When FeV2P3O12 (P-1) is calculated with r²SCAN+U, the energy separation between the spin-up and spin-down valence band maxima is 0.61 eV and the spin splitting between the conduction band edges is 1.03 eV.
When FeSrPoO6 (C2) is calculated with r²SCAN+U, the energy separation between the spin-up and spin-down valence band maxima is 0.72 eV and the spin splitting between the conduction band edges is 0.21 eV.
When CaYCr2O8 (F222) is calculated with r²SCAN+U, the energy separation between the spin-up and spin-down valence band maxima is 2.20 eV and the spin splitting between the conduction band edges is 0.17 eV.
When Ca2TiVO6 (P21/c) is calculated with r²SCAN+U, the energy separation between the spin-up and spin-down valence band maxima is 1.56 eV and the spin splitting between the conduction band edges is 0.57 eV.
When CdEuB5O10 (P21/c) is calculated with DFT (r2SCAN), the energy separation between the spin-up and spin-down valence band maxima is 0.04 eV and the spin splitting between the conduction band edges is 3.97 eV.
When CrTl2KCl6 (P21/c) is calculated with r²SCAN+U+rVV10, the energy separation between the spin-up and spin-down valence band maxima is 0.14 eV and the spin splitting between the conduction band edges is 1.20 eV.
We ran r²SCAN+U on CrMnCoO4 (P4122) and found that its energy separation between the spin-up and spin-down valence band maxima is 1.59 eV and its spin splitting between the conduction band edges is 1.71 eV.
When C10H24Cl3CuN (P-1) is calculated with r²SCAN+rVV10, the energy separation between the spin-up and spin-down valence band maxima is 0.55 eV and the spin splitting between the conduction band edges is 4.04 eV.
We ran r²SCAN+U+rVV10 on MnCeNa2Cl8 (P2/m) and found that its energy separation between the spin-up and spin-down valence band maxima is 0.74 eV and its spin splitting between the conduction band edges is 0.05 eV.
When KLiPuS3 (Cmcm) is calculated with DFT (r2SCAN), the energy separation between the spin-up and spin-down valence band maxima is 0.67 eV and the spin splitting between the conduction band edges is 1.17 eV.
We ran r²SCAN+U on MnTlLi2Cl8 (P-1) and found that its energy separation between the spin-up and spin-down valence band maxima is 0.18 eV and its spin splitting between the conduction band edges is 1.10 eV.
When Na2FeH2F8 (C2/m) is calculated with r²SCAN+U, the energy separation between the spin-up and spin-down valence band maxima is 0.79 eV and the spin splitting between the conduction band edges is 1.63 eV.